Simulation summary

Formula & Space group & Case & Functional & Remark & Result \\
\hline
C4H10N4O2 & P-1 & at 1 GPa & rVV10 & doubtful: the cells may differ in a second way, such as a distortion that only some of them made, so their differences needn't come from the stated change & conduction-band effective mass 1.90 m₀ \\
Y2PdPt3In2 & P3m1 & - & r²SCAN & - & C_abs/V of a small sphere in water (400–700 nm) 23 μm²/μm³; C_abs/V of a small sphere in water (700–1350 nm) 5.8 μm²/μm³ \\
trigonal CsRbRuF6 & P312, #149 & - & r²SCAN & - & ΔE_hull 67 meV per atom; cohesive energy 3.99 eV/atom; density ρ 3.48 g/cm³ \\
rhombohedral Sb4Te3 & R-3m, #166 & - & r2SCAN+rVV10 & - & ε″ (interband, 3 eV) 13; ε″ (interband, 5 eV) 3.3 \\
MoTi3S4Se4 & P3m1 & on the lattice of MoSn3S4Se4 & rev-vdW-DF2 & - & calculated bandgap 0.00 eV \\
monoclinic LuTaO4(010) grown on monoclinic Nb2O5(111) & - & - & r2SCAN+rVV10 with HSE06 band edges & - & valence band offset of LuTaO4 with respect to Nb2O5 0.05 eV; conduction band offset of LuTaO4 with respect to Nb2O5 1.65 eV \\
amorphous 71.8HfO2-28.2La2O3 (mol%) & - & - & r2SCAN+rVV10 & a learned potential made the glass & vibrational specific heat (harmonic, T = 100 K) 0.138 J g⁻¹ K⁻¹; vibrational specific heat (harmonic, T = 150 K) 0.196 J g⁻¹ K⁻¹; vibrational specific heat (harmonic, T = 200 K) 0.239 J g⁻¹ K⁻¹; vibrational specific heat (harmonic, T = 250 K) 0.270 J g⁻¹ K⁻¹; vibrational specific heat (harmonic, T = 300 K) 0.292 J g⁻¹ K⁻¹; vibrational specific heat (harmonic, T = 400 K) 0.319 J g⁻¹ K⁻¹ \\
orthorhombic hafnium(IV) oxide & Pca21, #29 & Na interstitial defect, in the growth that favours it most & r2SCAN with HSE06 band edges & further charges may be stable & defect formation energy at mid-gap 2.32 eV \\
tetragonal Sc4PdHg & P4/mmm, #123 & - & HSE & - & ΔEf -0.49 eV/atom \\
orthorhombic Ti5Ru6As & Immm, #71 & - & r²SCAN & - & ε″ (interband, 0.5 eV) 24; ε″ (interband, 0.75 eV) 15; ε″ (interband, 1 eV) 16; ε″ (interband, 1.25 eV) 20; ε″ (interband, 1.5 eV) 37; ε″ (interband, 2 eV) 33 \\
rhombohedral Ca2NiCu & R3m, #160 & - & r2SCAN+rVV10 & - & closest Ni–Cu contact distance 2.33 Å; closest Ca–Cu contact distance 2.97 Å; closest Ca–Ni contact distance 2.97 Å \\
K3Mg(CO3)(PO4) & Pmmn & - & r2SCAN shifted to the HSE06 gap & - & na(589 nm) 1.59; real part of the refractive index for E ∥ b at 589 nm 1.52; refractive index nc at 589 nm 1.59 \\
HfCu3 & Pmmn & - & r²SCAN & - & reflectance at a wavelength of 450 nm 48 %; reflectance at a wavelength of 550 nm 49 %; reflectance at a wavelength of 633 nm 53 %; reflectance at a wavelength of 650 nm 54 % \\
P63/mmc Ti2AlN(0001) on P212121 KAs(010) & - & - & r2SCAN+rVV10 & - & minimum atom–atom distance between film and substrate 2.46 Å; interface dipole potential step ΔV 2.83 eV \\
orthorhombic Ba3Rh3In & Cmcm, #63 & - & r²SCAN & - & reflectance at a wavelength of 450 nm 51 %; reflectance at a wavelength of 550 nm 49 %; reflectance at a wavelength of 633 nm 50 %; reflectance at a wavelength of 650 nm 51 % \\
monoclinic VRhPt & C2/m, #12 & - & r²SCAN & - & DOS at the Fermi level 0.57 per eV per atom \\
orthorhombic CaTiO3(010) grown on cubic NaCl(100) & - & - & r2SCAN+rVV10 & - & work per unit area to separate the interface into two free surfaces 1.06 J/m²; minimum atom–atom distance between film and substrate 2.41 Å; interface dipole potential step ΔV 0.188 eV \\
hexagonal CdS(0001)A grown on rhombohedral Fe2O3(0001) & - & - & r2SCAN+rVV10 with HSE06 band edges & - & valence band offset of CdS with respect to Fe2O3 0.22 eV; conduction band offset of CdS with respect to Fe2O3 -1.03 eV \\
InGaAs2 & P-4m2 & La migration by the interstitial mechanism, ordered zinc-blende, charge +3 & HSE & - & migration energy for two-dimensional diffusion in the (0 0 1) plane 0.84 eV \\
SnO & Pca21 & sheet, 1 layer & vdW-DF & - & energy of cleavage 0.24 J/m² \\
monoclinic manganese disulfate & C2/m, #12 & (010) surface plane, top layer 2 O, then MnS2O4 & r2SCAN+U+rVV10 & - & tensile surface stress τ averaged over in-plane directions 0.1 N/m \\
Cu4S3Cl & Pmn21 & - & r²SCAN & - & volume 18.0 Å³ per atom \\
Mg5GaSn & P4/mmm & - & r²SCAN & - & C_abs/V of a small sphere in water (400–700 nm) 6.7 μm²/μm³; C_abs/V of a small sphere in water (700–1350 nm) 3.3 μm²/μm³ \\
rock-salt lutetium monotelluride & - & - & r2SCAN+rVV10 & - & density ρ 9.35 g/cm³; ΔE vs. competing phases 68 meV per atom; cohesive energy 4.81 eV/atom; electronic density of states at the Fermi level N(EF) 0.53 per eV per atom \\